Computed values

Compound	Space group	Functional	in-plane (ab) electron effective mass [m0]
O1-CoO₂	P3̄m1	r²SCAN+U+rVV10	2.9